Simulation summary

C<sub>17</sub>H<sub>16</sub>O<sub>3</sub> [Pc]; r2SCAN+rVV10; energy above hull: 189 meV/atom; cohesive energy: 5.08 eV/atom; density: 1.41 g/cm³
Ba<sub>2</sub>GeTe<sub>2</sub>S<sub>2</sub> [P2<sub>1</sub>/m], 600 K; r2SCAN+rVV10; frequency below which heat is carried (50%): 27 cm-1; frequency below which heat is carried (90%): 69 cm-1
Ho3CuSiS7 [P63], at 600 K; r²SCAN; lattice thermal conductivity within one 100 nm grain (a): 0.84 W/(m K); lattice thermal conductivity within one 100 nm grain (b): 0.84 W/(m K); lattice thermal conductivity within one 100 nm grain (c): 1.0 W/(m K)
film of Au (100) on LaSF (001); r2SCAN+rVV10 (remark: this method failed a lab check: work of separation); work of separation: 1.02 J/m²
SrK<sub>2</sub>SiO<sub>4</sub> [I-42m]; DFT-LDA (remark: doubtful: it includes the strain energy of another functional's geometry); formation energy: -2.62 eV/atom
sillimanite (Al<sub>2</sub>SiO<sub>5</sub>) [Pnma]; r²SCAN; electron Frohlich coupling: 1.80; electron polaron binding: 172 meV; electron polaron mass: 0.61 m_e; mean longitudinal polar phonon: 94 meV
CoNiZnF<sub>6</sub> [P-31c]; r2SCAN+U; electrons per atom (filled shells, Zn 3d): 10; band centre from the valence band top (filled shells, Zn 3d): -4.05 eV; electrons per atom (filled shells, Ni 3d): 8.1; band centre from the valence band top (filled shells, Ni 3d): -2.50 eV; electrons per atom (filled shells, Co 3d): 7.1; band centre from the valence band top (filled shells, Co 3d): -2.08 eV
BiSb<sub>3</sub>Te<sub>6</sub> [Cm]; r2SCAN+SOC (remark: The undoped crystal's own electrons and holes change the coefficient by 10 μV/K or more up to 10¹⁸ per cm³ at 300 K, up to 10¹⁹ at 600 K and up to 10²⁰ at 900 K, and the second set's often at heavier doping and lower temperature too. Those values hang on the gap, and on giving electrons and holes the same relaxation time. r2SCAN usually makes a gap too narrow. HSE06 gives these bands a gap of 0.12 eV); undoped Seebeck coefficient with scattering by density of states (300 K): -58 μV/K; undoped Seebeck coefficient with scattering by density of states (600 K): -64 μV/K; undoped Seebeck coefficient with scattering by density of states (900 K): -62 μV/K
HfCdMgTe<sub>4</sub> [I-4]; r2SCAN+rVV10; shear modulus: 11 GPa; Young's modulus: 28 GPa
Sr<sub>4</sub>N<sub>2</sub>S [Cmcm]; r2SCAN+SOC; r2SCAN gap with the coupling: 0.86 eV
Ca2Al2Se5 [P-3m1], +1.5% biaxial strain in the (0001) plane; PBEsol+D3(BJ); volume: 24.8 Å³/atom
Gd<sub>2</sub>SiO<sub>4</sub>Te [Pbcm]; r²SCAN; sizes of spin moments (with spin-orbit coupling, Gd): 6.88 μB
BiSrBa<sub>2</sub>O<sub>6</sub> [P2<sub>1</sub>/c]; r²SCAN; elastic constant (C11): 145 GPa; elastic constant (C12): 81.4 GPa; elastic constant (C13): 62.7 GPa; elastic constant (C22): 127 GPa; elastic constant (C23): 53.5 GPa; elastic constant (C33): 153 GPa
Pd<sub>3</sub>Pb/AlN (0001) Schottky junction; r2SCAN with HSE06 band edges (remark: this method failed its lab check); electron barrier: 2.72 eV; hole barrier: 2.89 eV
Ba3LuCrS6 [R-3c]; r2SCAN+rVV10; mean spins with what they induce (Cr): 3 μB
Zn<sub>2</sub>Cu<sub>2</sub>Ca<sub>3</sub>As<sub>4</sub> [P-3m1], point defect Dy<sub>Ca</sub>, 1a site (0, 0, 0), most favorable growth conditions for the defect; r2SCAN with HSE06 band edges; formation energy with Fermi level at valence band top (charge +1): 0.71 eV; formation energy with Fermi level at valence band top (charge 0): 1.31 eV
Ni<sub>2</sub>Rb<sub>3</sub>CsO<sub>4</sub> [Amm2]; GGA-PBEsol; net magnetic moment: 0.40 μB/atom
Sc5HfTaN8 [Immm]; r²SCAN; density: 6.42 g/cm³; energy above competing phases: 57 meV/atom; cohesive energy: 6.77 eV/atom
RuTiGe [Ima2]; r2SCAN+SOC (remark: The undoped crystal's own electrons and holes change the coefficient by 10 μV/K or more up to 10²¹ per cm³ at 300 K, up to 10²¹ at 600 K and up to 10²¹ at 900 K, and the second set's often at heavier doping and lower temperature too. Those values, of which some even have their sign reversed, hang on the overlap, and on giving electrons and holes the same relaxation time. HSE06 gives these bands no gap); undoped conductivity over relaxation time (300 K): 59 ×10¹⁸ per Ω m s; undoped conductivity over relaxation time (600 K): 59 ×10¹⁸ per Ω m s; undoped conductivity over relaxation time (900 K): 60 ×10¹⁸ per Ω m s
BaIr2Si2 [P21/c]; r²SCAN (remark: metallic, and in good metals electrons carry most of the heat); bulk over shear modulus: 2.61; longitudinal sound speed: 4.57 km/s; transverse sound speed: 2.30 km/s; mean sound speed: 2.58 km/s; Debye temperature: 280 K; minimum lattice thermal conductivity: 0.68 W/(m K)
film of AlB<sub>2</sub> (0001) on PbCl<sub>2</sub> (001); r2SCAN+rVV10 (remark: this method failed a lab check: work of separation); work of separation: 0.31 J/m²
monoclinic ErLiO<sub>2</sub>; r²SCAN; formation energy: -3.23 eV/atom
NbTaZr [P3m1], -3.6% equibiaxial strain in (0001), other strain components zero; r²SCAN; density of states within about 0.2 eV of the Fermi level: 1.171 states/eV per atom; mean Fermi velocity: 3.276 10⁵ m/s; energy relative to the unstrained cell: 56.92 meV/atom; mean in-plane stress, positive in tension: -13.75 GPa
Ga<sub>4</sub>In<sub>2</sub>P<sub>3</sub>As<sub>3</sub> [P1]; r²SCAN; lattice constant a: 4.011 Å; lattice constant b: 6.636 Å; lattice constant c: 10.68 Å